Task: estimate the DD-RSH-CAM result for a Sb vacancy in double perovskite Sr2YSbO6 (remark: further charges may be stable).
Answer: transition level ε(3+/2+) measured from the VBM 2.05 eV, transition level ε(3+/2+) measured down from the CBM 5.27 eV, transition level ε(2+/+) measured from the VBM 2.88 eV, transition level ε(2+/+) measured down from the CBM 4.45 eV, transition level ε(+/-) measured from the VBM 2.99 eV and transition level ε(+/-) measured down from the CBM 4.34 eV

Q: What does r2SCAN with HSE06 band edges give for Sr on Ag's site in Ag2ZnSnS4 in I-42m?
A: The transition level ε(+/0) measured from the VBM is 1.32 eV and the transition level ε(+/0) measured down from the CBM is 0.02 eV.

Q: What does r2SCAN with HSE06 band edges give for Li replacing Sr in Sr2ScGaS5 in No. 36 (on the 4a site, fractional coordinates 0, 0.12, 0) (remark: further charges may be stable)?
A: The transition level ε(+/-) measured from the VBM is 0.68 eV and the transition level ε(+/-) measured down from the CBM is 2.25 eV.

Q: What does HSE give for Ti replacing Si in HP2-SiS2 (reduced coordinates (0.37, 0.13, 0.0), position 4e) (remark: further charges may be stable)?
A: The transition level ε(0/-) measured from the VBM is 2.68 eV and the transition level ε(0/-) measured down from the CBM is 1.18 eV.

Q: What does r²SCAN give for Ta on Y's site in amorphous Y2O3 (mean over sites) (remark: the same calculation in HSE06 failed its lab check; a learned potential made the glass)?
A: The transition level ε(2+/+) measured from the VBM is 3.47 eV, the transition level ε(+/0) measured from the VBM is 3.40 eV, the transition level ε(0/-) measured from the VBM is 3.87 eV and the transition level ε(2+/0) measured from the VBM is 3.44 eV.

Task: estimate the r2SCAN with HSE06 band edges result for a Hf vacancy in HfZr3O8 in No. 1 (remark: further charges may be stable).
Answer: transition level ε(-/2-) measured from the VBM 1.73 eV, transition level ε(-/2-) measured down from the CBM 3.81 eV, transition level ε(2-/4-) measured from the VBM 1.80 eV and transition level ε(2-/4-) measured down from the CBM 3.73 eV

Task: estimate the HSE result for O replacing Sb in Cd2Sn2SbP3 in No. 5 (remark: further charges may be stable).
Answer: transition level ε(+/-) measured from the VBM 0.76 eV and transition level ε(+/-) measured down from the CBM 0.04 eV

Q: What does HSE give for Li replacing Zn in spinel ZnSc2S4?
A: The transition level ε(0/-) measured from the VBM is 0.05 eV and the transition level ε(0/-) measured down from the CBM is 1.52 eV.